Au4InPd7 (#215)
functional: GGA-PBEsol
remark: doubtful: the cell and its end members may not have kept one structure
enthalpy of mixing ΔH_mix from the Fm-3m end members AuIn2 and AuPd2: -115.1 meV/atom